Computed values

Formula	Symmetry	Method	Single-crystal elastic constant C44 [GPa]	Single-crystal elastic constant C55 [GPa]	Single-crystal elastic constant C66 [GPa]
CuPdAsSe2	Cmc21, no. 36	r2SCAN meta-GGA	18.0	30.6	33.9